Nb3W (Fm-3m, cubic) | AM05 | unit cell volume 269.5 Å³ | number of atoms in the cell 16 | volume per atom 16.84 Å³
Sn3Mg2Se2Te3 (Immm) | PET-MAD-S 1.6 (machine-learned potential) | unit cell volume (20 atoms) 560.9 Å³
Au3Ta (I4/mmm, tetragonal) | HSE06 | unit cell volume 137.5 Å³ | number of atoms in the cell 8
Al5N6Sc (P31m, trigonal) | r²SCAN | unit cell volume 131.7 Å³ | number of atoms in the cell 12
BaNiOS (Cmcm, orthorhombic) | r²SCAN | unit cell volume (Z = 4) 295.3 Å³ | volume per atom 18.46 Å³
CaLaPd2As2 (P-3m1) | optB88-vdW | unit cell volume (6 atoms) 132.1 Å³
ordered Ga1.5Al1.5O4 (P-1, triclinic) | r²SCAN | unit cell volume 336.6 Å³ | number of atoms in the cell 28
AlNaS2 (C2/c, monoclinic) | HSE06 | unit cell volume 362.5 Å³ | number of atoms in the cell 16
Ag2HgS3SeSn (P1, triclinic) | HSE06 | unit cell volume (Z = 1) 206.2 Å³
CuO2Rb3 (P41212, tetragonal) | r²SCAN+U | unit cell volume (Z = 4) 560.4 Å³
BaIn2Te2S2 (Cccm) | r²SCAN | unit cell volume (28 atoms) 960.1 Å³
La6P5S (C2/m, monoclinic) | r²SCAN+D4 | unit cell volume (Z = 2) 655.3 Å³
HfZr3Ti2N6 (P-3m1) | HSE06 | unit cell volume (Z = 1) 131.7 Å³
Al6BaGe2 (P4/mmm, tetragonal) | r²SCAN | unit cell volume (9 atoms) 182.6 Å³
GeNi2Zn (P4/mmm, tetragonal) | GGA-PBEsol | unit cell volume 47.07 Å³ | number of formula units Z 1
ordered Cs0.5Rb0.5O (C2221, orthorhombic) | LDA | unit cell volume 358.9 Å³ | number of atoms in the cell 16